NbMoN (P4/nmm, No. 129), -2% equibiaxial strain in (001) by PBEsol -> lowest optical-branch frequency at the BZ center (negative for an imaginary mode) 146.8 cm-1
ZrTi3Bi2 (C2/m, No. 12) by r2SCAN -> NN Ti–Ti separation 2.79 angstrom, dNN(Ti–Bi) 2.91 angstrom, dNN(Zr–Bi) 3.02 angstrom